Simulation summary

Rh2Li2H3 (#65)
functional: r²SCAN
cell volume V: 114.4 Å³
number of atoms in the cell: 14

Sn2PdNb4Si (#140)
functional: r²SCAN
unit-cell volume: 568.6 Å³
number of formula units Z: 4